Q: What does hybrid DFT (HSE06) give for a defect pair of H at an interstitial site and F at an interstitial site in zincblende SiGe (alloy with ordered site occupancy) (remark: shallow levels aren't counted)?
A: The sole stable charge state q is 0 e.